compound; space group; theory; remark; result
Y5AuSn3; P63/mcm; r²SCAN; -; cell volume (18 atoms) 486.2 Å³
Hf2SnSiO8; Cmm2; GGA-PBEsol; -; "cell volume 266.5 Å³; number of formula units Z 2; volume per atom 11.10 Å³"
InGa5BSb7; R3m; GGA-PBEsol; -; "cell volume (hexagonal axes, Z = 3) 1167 Å³; volume per atom 27.79 Å³"
AuInMoS4; P1; r²SCAN+rVV10; -; "cell volume 595.3 Å³; number of atoms in the cell 28"
Y2PtAs2; P63mc; PET-OMAD-S (machine-learned potential); -; "cell volume 215.0 Å³; number of formula units Z 2; volume per atom 21.50 Å³"
Au3CuInBi; P3m1; GGA-PBEsol; -; cell volume (Z = 1) 120.1 Å³
ordered Ga2Sb0.5P2As0.5; R3m; GGA-PBEsol; -; cell volume (hexagonal axes, 30 atoms) 668.6 Å³
PbSi3C3Sn; P3m1; rev-vdW-DF2; -; "cell volume 122.0 Å³; number of atoms in the cell 8"
AgAlS2; P3m1; WC; -; "cell volume 71.78 Å³; number of formula units Z 1"
Pb3SrO4; Cmmm; r²SCAN+rVV10; -; "cell volume 275.4 Å³; number of atoms in the cell 16"
wurtzite CdSe; P63mc; B3LYP; -; "cell volume 121.7 Å³; number of formula units Z 2"
rosiaite-type MnSb2O6; -; r²SCAN+rVV10; -; "cell volume (Z = 1) 107.9 Å³; volume per atom 11.99 Å³"
Cr2Ni3Ir3; Fmmm; GGA-PBEsol; -; "cell volume (Z = 4) 389.5 Å³; volume per atom 12.17 Å³"
cubic spinel Zn2GeO4; Fd-3m; SevenNet-l3i5 (machine-learned potential); -; "cell volume 604.6 Å³; number of atoms in the cell 56"
Na4P2S6; C2/m; r²SCAN; -; cell volume (Z = 2) 544.8 Å³
Ba3TiO5; I4cm; r²SCAN; -; "cell volume 637.6 Å³; number of atoms in the cell 36; volume per atom 17.71 Å³"
maricite NaMnPO4; Pnma; CHGNet 0.3.0 (machine-learned potential); not the ground state; cell volume (28 atoms) 346.2 Å³
TaWMo2Si8; Pmmm; GGA-PBEsol; -; cell volume (12 atoms) 162.8 Å³
Ca3GeP; Pm-3m; GGA-PBEsol; -; cell volume (Z = 1) 151.6 Å³
LiHoS2; R-3m; r²SCAN+rVV10; -; "cell volume (hexagonal axes) 237.5 Å³; number of formula units Z 3"
CaCoPH; R-3m; GGA-PBEsol; -; cell volume (hexagonal axes, 24 atoms) 336.3 Å³
CuMgZnAlTe4; I-4; MACE-MPA-0 (machine-learned potential); -; cell volume (Z = 2) 484.0 Å³
RbTcO2F4; P-421m; r²SCAN+rVV10; -; "cell volume 300.3 Å³; number of formula units Z 2"
WIr; P4/mmm; PET-MAD-S 1.6 (machine-learned potential); -; cell volume (2 atoms) 29.89 Å³